Formula	Space group	Case	Theory	Remark	Result
Au7 Ga5 La1	Imm2	-	r²SCAN	-	unscreened free-carrier plasma energy ħω_p 3.98 eV; lowest of the three principal unscreened plasma energies 3.25 eV; lowest-energy plasmon 11.99 eV; −ε1/ε2 at 633 nm 0.96; solar-weighted absorptance of an optically thick sample 26 %; VLT (10 nm film) 22 %
C1 Cr1 N4 Nb4	I4mm	-	r²SCAN	doubtful: it includes the strain energy of another functional's geometry	formation energy -0.98 eV/atom
Ni1 Rh1 Se6	P-1	-	r²SCAN	-	conduction-band effective mass at 11° from the c axis 1.2 m₀; effective mass of electrons at an angle of 21° to the crystallographic b axis 2.5 m₀; effective mass of conduction electrons along a direction inclined 21° to the reciprocal lattice vector a* 3.5 m₀
As3 Pb1 Pd4 Sr2	P-4m2	biaxially strained by -1.5% in the (110) plane	MACE-MPA-0 (machine-learned potential)	-	energy relative to the unstrained structure 2.753 meV per atom; average in-plane normal stress (+ tensile, − compressive) -1.362 GPa
Cu9 Si4 Sr1	I4/mcm	-	r²SCAN	-	rigidity modulus 77.5 GPa; modulus of elasticity 195 GPa; Poisson ratio 0.26; calculated density 6.80 g/cm^3; B 136 GPa; universal anisotropy factor AU 0.11
Cs3 O8 Sc1 Ta2	P-3m1	-	r²SCAN	-	hole effective mass in the ab plane 4.3 m₀; effective mass of holes in the c direction 3.2 m₀
MnThSe3	Cmcm	-	r²SCAN	-	Mn-projected mean phonon frequency 122 cm⁻¹; Th-projected mean phonon frequency 92 cm⁻¹; Se-projected mean phonon frequency 138 cm⁻¹
Al1 B1 Be1	F-43m	holes	r2SCAN with spin–orbit coupling	The undoped crystal's own electrons and holes change the coefficient by 10 μV/K or more up to 10²⁰ per cm³ at 300 K, up to 10²⁰ at 600 K and up to 10²⁰ at 900 K, and the second set's often at heavier doping and lower temperature too. Those values hang on the gap, and on giving electrons and holes the same relaxation time. r2SCAN can close a real gap. HSE06 gives these bands a gap of 0.24 eV	S (900 K, doping 1e+18 cm⁻³) 19 μV K⁻¹; S (900 K, doping 1e+19 cm⁻³) 26 μV K⁻¹; S (900 K, doping 1e+20 cm⁻³) 89 μV K⁻¹; S (900 K, doping 1e+21 cm⁻³) 93 μV K⁻¹